Task: estimate the DFT-PBEsol result for CaInAlGe$_{2}$ (P3m1).
Answer: elastic modulus C$_{33}$ 80.96 GPa, elastic modulus C$_{44}$ 30.33 GPa, Poisson's ratio from the Hill-averaged bulk and shear moduli 0.254, longitudinal wave velocity of the polycrystalline aggregate 4.542 km s⁻¹, polycrystalline transverse sound velocity 2.610 km s⁻¹ and Debye temperature from elastic wave velocities 304.1 K

Q: What does DFT-r2SCAN give for the (101) surface of lithium hexafluorostannate (Li$_{2}$SnF$_{6}$) (P4$_{2}$/mnm) (F termination above Li)?
A: The E$_{surf}$ is 0.34 J/m2.

Q: What does r²SCAN+rVV10 give for C$_{5}$H$_{9}$Cl$_{4}$FeN$_{2}$ (P2$_{1}$)?
A: The energy above the ground-state hull is 176 meV atom⁻¹, the cohesion energy is 4.19 eV atom⁻¹ and the crystal density is 1.79 g/cm^3.

Task: estimate the r²SCAN+rVV10 result for RbTmS2 (R-3m).
Answer: Rb 4p orbital occupancy per atom 6.0, centre of gravity of the occupied Rb 4p states with respect to the top of the valence band -10.25 eV, Tm 5d orbital occupancy per atom 1.8, S 3p orbital occupancy per atom 4.9 and centre of gravity of the occupied S 3p states with respect to the top of the valence band -1.53 eV

Task: estimate the DFT-r2SCAN result for BaMgCu (P$\bar{6}$2m).
Answer: average volume per atom 28.6 Å^3/atom

Q: What does DFT-r2SCAN give for Sc$_{4}$C (P$\bar{3}$m1) (remark: the magnetic order is undecided)?
A: The net magnetization is 0.28 Bohr magnetons per atom.

Q: What does DFT-r2SCAN give for Sc6Cu2O (P21/c)?
A: The density of electronic states at ε$_{F}$ is 0.13 per eV per atom.

Task: estimate the DFT-r2SCAN result for La$_{3}$Mg$_{4}$Al$_{2}$ (C2/m).
Answer: bare plasma frequency ω$_{pl}$ 2.59 eV, square root of the mean-square Fermi velocity 3.15 ×10⁵ m/s, product of resistivity and mean free path 25.2 ×10⁻¹⁶ Ω m², ω$_{p}$,min 2.14 eV, maximum plasma energy ħω_p 2.88 eV and ρλ along the most favorable axis 21.2 ×10⁻¹⁶ Ω m²

Q: What does r²SCAN+rVV10 give for AgCu2NbSe4 (P-42m)?
A: The G is 19.0 GPa, the elastic modulus (E) is 48.2 GPa, the Poisson coefficient is 0.27, the crystal density is 5.55 g/cm^3, the K is 35.0 GPa and the universal elastic anisotropy (A$_{U}$) is 1.0.

Task: estimate the DFT-r2SCAN result for V$_{3}$MnFe (C2/m).
Answer: V 3d orbital occupancy per atom 4.0, occupied V 3d band centre relative to E$_{F}$ -2.09 eV, Mn 3d orbital occupancy per atom 5.9, occupied Mn 3d band centre relative to E$_{F}$ -2.23 eV, Fe 3d orbital occupancy per atom 6.8 and occupied Fe 3d band centre relative to E$_{F}$ -2.66 eV

Q: What does r²SCAN with HSE06 band edges give for Mg on La's site in Ca2LaNbO6 (Pc)?
A: The E$_{ZPL}$ (electron capture, initial charge 0) is 4.00 eV, the structural relaxation energy after a defect of charge 0 captures an electron is 1.53 eV, the average vibrational quantum for electron capture by a centre of charge 0 is 46 meV, the Huang–Rhys factor (lower bound) for electron capture in the 0 charge state is 33.3, the classical barrier for nonradiative electron capture in the 0 charge state is 0.99 eV and the peak emission energy E$_{em}$ for electron capture at charge 0 (if radiative) is 2.47 eV.

Q: What does DFT-r2SCAN give for zinc-blende aluminum antimonide?
A: The Kurtz–Perry effective second-harmonic generation coefficient d$_{KP}$ is 53.4 pm/V, the largest second-harmonic generation d coefficient for all-parallel polarisations is 73.0 pm/V, the index of refraction is 3.186 and the Miller's delta is 0.070 pm/V.
When AlSb (F-43m) is measured, the refractive index is 3.4 (zincblende, at 785 nm).